Computed values

crystal  space group  method  result  observed
orthorhombic Fe3 Ga1  Immm  r²SCAN  site-projected magnetic moment of Ga -0.12 Bohr magnetons  -
cubic Ce1 Cu2 In1  Fm-3m  r²SCAN  site-projected magnetic moment of Ce 0.79 Bohr magnetons  ordered moment 0.1 μB (for Ce)
RbLiPuCl6  P-31c  r2SCAN+rVV10  site-projected magnetic moment of Pu 3.85 Bohr magnetons  -